| compound | space group | theory | result |
|---|---|---|---|
| Ca2ZnMoO6 | R3 | r²SCAN | volume of the conventional unit cell (hexagonal axes, 30 atoms) 354.6 Å³ |
| ScTaO4 | Cmmm | LDA | volume of the conventional unit cell (Z = 2) 138.8 Å³ |